First-principles data

1. CsAg2CeCl6 [R-3]: r²SCAN+U energy above hull 32 meV/atom, density 3.35 g/cm³
2. YPd4Si2 [P42/mnm]: r2SCAN reflectance (450 nm) 48 %, reflectance (550 nm) 54 %, reflectance (633 nm) 60 %, reflectance (650 nm) 62 %
3. tetragonal Li6Si2O7 [P-421m], holes: r²SCAN + SOC (remark: The holes are so heavy that they may hop rather than move in bands, which the calculation assumes) highest power factor over relaxation time (300 K) 11 ×10¹⁰ W/(m K² s), highest power factor over relaxation time (600 K) 13 ×10¹⁰ W/(m K² s), highest power factor over relaxation time (900 K) 13 ×10¹⁰ W/(m K² s)
4. cubic Nb3Bi [Pm-3n], (2 1 1)-oriented surface, terminated by Nb over NbBi: r2SCAN work function 3.78 eV